Computed values

crystal & space group & functional & result \\
\hline
CuHg2GaTe4 & I-42m & r2SCAN+rVV10 & cell volume V 489.8 Å³; number of atoms in the cell 16 \\
GeHf2N4 & Pm & PET-MAD-S 1.6 (machine-learned potential) & cell volume V 208.6 Å³; number of formula units Z 2 \\
Ni2TiSb & Fm-3m & r2SCAN & cell volume V 223.8 Å³; number of atoms in the cell 16 \\
FeCo7Cu2Te2 & P3m1 & r2SCAN & cell volume V (Z = 1) 181.1 Å³ \\
Ti2SiGe & Amm2 & r2SCAN & cell volume V (8 atoms) 122.6 Å³; volume per atom 15.33 Å³ \\
CoNi2Ge4 & R-3m & PET-OMat-S (machine-learned potential) & cell volume V (hexagonal axes) 307.5 Å³; number of atoms in the cell 21 \\
bct silicon & I4/mmm & GFN1-xTB (tight binding) & cell volume V 185.1 Å³; number of atoms in the cell 8; volume per atom 23.14 Å³ \\
Ca4NH5 & Immm & r2SCAN & cell volume V (20 atoms) 300.8 Å³ \\
ZnMoTeO6 & P2_12_12 & r2SCAN+rVV10 & cell volume V (18 atoms) 231.8 Å³ \\
titanium & Fm-3m & r2SCAN & cell volume V (4 atoms) 69.37 Å³ \\
HfSnS2Se2 & P2/m & PBE+D3(BJ) & cell volume V (6 atoms) 141.4 Å³ \\
C46H44N6Se2 & P-1 & rVV10 & cell volume V 948.8 Å³; number of formula units Z 1 \\
Na2TaNbO6 & R3 & PW91 & cell volume V (hexagonal axes, 30 atoms) 368.1 Å³ \\
Sn & P63/mmc & GFN1-xTB (tight binding) & cell volume V (8 atoms) 275.7 Å³ \\
Zn3As2P4 & P-43m & PET-MAD-S 1.6 (machine-learned potential) & cell volume V (9 atoms) 178.9 Å³; volume per atom 19.88 Å³ \\
SiGe & P3m1 & LDA & cell volume V (6 atoms) 124.7 Å³ \\